## orthorhombic Zr3TaC4 [Cmmm, no. 65]
r2SCAN+SOC results
density of states N(E) averaged over approximately E_F ± 0.2 eV: 0.195 states/eV per atom

## rhombohedral TiTa4 [R-3m, no. 166]
DFT-r2SCAN results
heat of formation: 0.04 eV per atom